Calculated properties

* WCu2Al in P4mm, tetragonal: MACE-MPA-0 (machine-learned potential) lowest ω_opt(Γ) (< 0 if imaginary) 106.7 cm-1
* Ba3Sr4Ca4 in C2/m, monoclinic: r²SCAN calculated energy band gap 0.00 eV